- Ga2CuDy2O7(101) in No. 58, on: cation: r2SCAN adsorption energy of H2O on a metal or metalloid ion -1.19 eV, adsorption energy of NH3 on a metal or metalloid ion -1.08 eV
- Pd4Mo in No. 87: PBEsol+DMFT largest lasting moment of a d shell in the paramagnet 0.366 μB, largest instantaneous moment of a d shell 1.900 μB, mass enhancement of the quasiparticles 1.223
- CaAg2HfF8 in Pmmm: r2SCAN + spin-orbit coupling valence spin splitting 0.00 meV, valence spin splitting coefficient α 0.00 eV Å, conduction spin splitting 0.00 meV, conduction spin splitting coefficient α 0.00 eV Å
- CuFr5O2Po in No. 123: r2SCAN (remark: doubtful) hole mass (harmonic mean over directions) 2.282 m_e
- Cr9Te in No. 129, double counting: fixed, bands: r2scan, kelvin: 600: r2SCAN+DMFT at 600 K with no U on the anions and a fixed double counting magnetic ions' share of the states at the poorer edge of the gap by DMFT, taken as 0 if there is no gap or a wide band sets it 0.00 %
- BiBa6Po2I3 in No. 12: r2SCAN+rVV10 resistivity times mean free path along worst axis 36.5 ×10⁻¹⁶ Ω m²
- NiCu7 in Fm-3m: PBEsol+DMFT at 600 K with a fixed double counting magnetic ions' share of the states at the poorer edge of the gap by DMFT, taken as 0 if there is no gap or a wide band sets it 0.00 %
- Ni7YLa in No. 160: r2SCAN density of states within about 0.4 eV of the Fermi level 0.834 states/eV per atom, spin polarisation near the Fermi level -34.86 %, largest spin moment on one atom 0.473 μB, energy of mixing from Y2Ni7 and La2Ni7 in the R-3m structure 10.28 meV/atom